Calculated properties

With PET-OMat-S (machine-learned potential), we obtain for monoclinic Sr2Ag2S2Se [C2/m, No. 12] a volume of the conventional unit cell (Z = 2) of 362.9 Å³ and a volume per atom of 25.92 Å³.
With r²SCAN+U, we obtain for monoclinic LiMn2O4 [P2/m, No. 10] a cell volume V (7 atoms) of 75.88 Å³.
Calculations on orthorhombic BaNb2O4 [Pbcn, No. 60] with r2SCAN meta-GGA yield a cell volume of 401.5 Å³ and a number of atoms in the cell of 28.
Calculations on tetragonal LaAsO4 [I41/amd, No. 141] with DFT (PBEsol) yield a volume of the conventional unit cell of 356.9 Å³, a number of formula units Z of 4 and a volume per atom of 14.87 Å³.
Calculations on monoclinic BaLaNO [Cm, No. 8] with vdW-DF2 yield a volume of the conventional unit cell (8 atoms) of 171.6 Å³.
With rev-vdW-DF2, we obtain for trigonal MnS2 [P-3m1, No. 164] a unit cell volume of 50.86 Å³ and a number of atoms in the cell of 3.
Calculations on Cs6OPo2 [P-3m1] with r2SCAN meta-GGA yield a volume of the conventional unit cell (9 atoms) of 404.0 Å³.
With HSE06+D3, we obtain for tetragonal LiMnP [P4/nmm, No. 129] a volume of the conventional unit cell (Z = 2) of 95.94 Å³.
Calculations on cubic perovskite CsCaF3 [Pm-3m] with r²SCAN+rVV10 yield a unit-cell volume (5 atoms) of 90.50 Å³ and a volume per atom of 18.10 Å³.
Calculations on FeMoPPb [Pm] with DFT (PBE) yield a cell volume V (8 atoms) of 133.3 Å³.
With DFT (PBE), we obtain for cubic Cu3CdTi4O12 [Im-3, No. 204] a cell volume V (40 atoms) of 414.0 Å³ and a volume per atom of 10.35 Å³.
Calculations on SrNa2S2 [P-3m1] with SevenNet-0 (machine-learned potential) yield a unit cell volume of 126.0 Å³, a number of atoms in the cell of 5 and a volume per atom of 25.19 Å³.
Calculations on rhombohedral RbSmO2 [R-3m, No. 166] with DFT (PBEsol) yield a unit-cell volume (hexagonal axes, Z = 3) of 211.2 Å³ and a volume per atom of 17.60 Å³.
Calculations on tetragonal Sc4FeZn [P4/mmm, No. 123] with DFT (PBEsol) yield a unit cell volume (Z = 1) of 113.9 Å³ and a volume per atom of 18.99 Å³.
Calculations on cubic KBaTi2O6 [Fm-3m, No. 225] with r2SCAN meta-GGA yield a unit cell volume (Z = 4) of 498.2 Å³ and a volume per atom of 12.45 Å³.
Calculations on ilmenite-type TlSbO3 [R-3, No. 148] with r²SCAN+rVV10 yield a cell volume (hexagonal axes, Z = 6) of 516.9 Å³ and a volume per atom of 17.23 Å³.